Computed values

crystal & space group & functional & result \\
\hline
Sc9Ni2Pd & Immm & HSE06 hybrid DFT & volume of the conventional unit cell (24 atoms) 496.5 Å³ \\
Cd5SSeTe3 & Cm & r2SCAN meta-GGA & conventional cell volume 514.1 Å³; number of formula units Z 2 \\
LiH3N3C3O3Cl & R3m & MACE-MPA-0 (machine-learned potential) & conventional cell volume (hexagonal axes) 510.2 Å³; number of atoms in the cell 42 \\
MgO3Se & Pnma & HSE06+D3 & unit cell volume 220.0 Å³; number of atoms in the cell 20 \\
TaRuFeAl & F-43m & optB88-vdW & unit cell volume 222.3 Å³; number of formula units Z 4 \\
AlAs2In5Sb4 & P3m1 & GGA-PBE & conventional cell volume 396.3 Å³; number of formula units Z 1 \\
Cd2O4Si & R-3 & r2SCAN meta-GGA & unit cell volume (hexagonal axes, Z = 18) 1792 Å³; volume per atom 14.22 Å³ \\
Ge2Pt7Tb & I4/mmm & r2SCAN meta-GGA & unit cell volume (Z = 2) 337.0 Å³ \\
Sc2OsIr & Fm-3m & r2SCAN meta-GGA & cell volume 263.2 Å³; number of atoms in the cell 16 \\
Al3GaTi2 & Cmmm & r2SCAN meta-GGA & conventional cell volume 187.6 Å³; number of formula units Z 2 \\
3R-MoS2 & - & DFT-LDA & unit cell volume (hexagonal axes, 9 atoms) 151.4 Å³ \\
LiScSi2 & Cmcm & r2SCAN meta-GGA & unit cell volume (16 atoms) 280.6 Å³ \\
O9Pb3SnTi2 & Cm & GGA-PBEsol & conventional cell volume 385.4 Å³; number of atoms in the cell 30; volume per atom 12.85 Å³ \\
K2Te8Ti5 & Pm & r2SCAN meta-GGA & volume of the conventional unit cell 422.9 Å³; number of atoms in the cell 15 \\
LiSr2TcH6 & P-3m1 & r2SCAN meta-GGA & unit cell volume (10 atoms) 120.2 Å³ \\
MnTe2Ti & Pnnm & r²SCAN+rVV10 & unit cell volume (8 atoms) 189.8 Å³; volume per atom 23.73 Å³ \\